Simulation summary

r2SCAN+rVV10 run on Ag2SO4(001) with a Bi(0001) overlayer finished: shortest interatomic distance across the interface = 2.88 Å, interfacial dipole energy = -0.96 eV
r2SCAN+rVV10 run on ZnIn2Te4(100) with a HoTe(100) overlayer finished: shortest interatomic distance across the interface = 3.05 Å, interfacial dipole energy = -1.41 eV
r2SCAN+rVV10 run on Ru(0001) with a NbP(001) overlayer finished: shortest interatomic distance across the interface = 2.61 Å
r2SCAN+rVV10 run on Li3Sb(100) with a BaMoO3(100) overlayer, coincidence cell 2 finished: shortest interatomic distance across the interface = 1.87 Å, interfacial dipole energy = 0.929 eV
r2SCAN+rVV10 run on B4C(010) with a Ti2AlC(0001) overlayer finished: shortest interatomic distance across the interface = 2.01 Å
r2SCAN+rVV10 run on NiO(100) with a SmRh(110) overlayer finished: shortest interatomic distance across the interface = 2.29 Å, interfacial dipole energy = -0.39 eV
r2SCAN+rVV10 run on TcP3(100) with a Pd2Si(10-10) overlayer finished: shortest interatomic distance across the interface = 2.28 Å, interfacial dipole energy = -0.11 eV
r2SCAN+rVV10 run on hexagonal CdSe(10-10) with an YbPd(111) overlayer finished: shortest interatomic distance across the interface = 2.65 Å
r2SCAN+rVV10 run on MgTe2O5(010) with a ThSe(100) overlayer finished: shortest interatomic distance across the interface = 2.10 Å, interfacial dipole energy = -1.53 eV
r2SCAN+rVV10 run on P4132 Mo3Al2C(110) on F-43m GaAs(110) finished: shortest interatomic distance across the interface = 2.47 Å, interfacial dipole energy = -0.25 eV
r2SCAN+rVV10 run on P-6m2 WC(10-10) on R-3m BaNiF6(11-20) finished: shortest interatomic distance across the interface = 1.44 Å, interfacial dipole energy = -1.56 eV
r2SCAN+rVV10 run on La2Hf2O7(110) with a Zr5Si3(10-10) overlayer finished: shortest interatomic distance across the interface = 2.16 Å, interfacial dipole energy = 1.48 eV